Calculated properties

PBEsol gives O5 Ta2 [No. 59] (+0.75% [010] uniaxial strain) a longest Ta–neighbour distance in the first coordination sphere of 2.210 angstrom and an average lateral strain of -0.216 %.